When Dy3 Hg3 Sn2 (Cmcm) is calculated with a learned potential, quasi-harmonic to first order, at constant pressure, on a structure that the potential relaxed and DFT didn't, the constant-pressure heat capacity at 300 K from a machine-learning potential is 202.4 J/(mol K).
When N2 Ta1 V1 (P-6m2) is calculated with PET-OMAD-S (machine-learned potential), the lowest Γ-point phonon frequency excluding acoustic modes (imaginary reported as negative) is 213.6 cm^-1, the isotropically averaged linear thermal expansion coefficient (TEC) at 300 K is 5.362 ppm/K, the linear thermal expansivity normal to the c-axis at 300 K is 4.695 ppm/K, the linear thermal expansion coefficient parallel to the c axis at 300 K is 6.696 ppm/K, the Grüneisen parameter at 300 K is 1.580 and the isobaric heat capacity Cp at T = 300 K is 73.36 J/(mol K).
We ran PET-OMAD-S (machine-learned potential) on Ca1 Ir1 Si3 (I4mm) and found that its lowest Γ-point phonon frequency excluding acoustic modes (imaginary reported as negative) is 131.2 cm^-1, its isotropically averaged linear thermal expansion coefficient (TEC) at 300 K is 13.02 ppm/K, its Grüneisen parameter at 300 K is 1.919, its isobaric heat capacity Cp at T = 300 K is 114.30 J/(mol K) and its third-law entropy at 298.15 K is 139.90 J/(mol K).
When As1 Ga1 P1 Sc1 (R3m) is calculated with PET-OMAD-S (machine-learned potential), the lowest Γ-point phonon frequency excluding acoustic modes (imaginary reported as negative) is 44.85 cm^-1, the isotropically averaged linear thermal expansion coefficient (TEC) at 300 K is 2.505 ppm/K, the Grüneisen parameter at 300 K is 0.303, the isobaric heat capacity Cp at T = 300 K is 91.44 J/(mol K) and the third-law entropy at 298.15 K is 128.96 J/(mol K).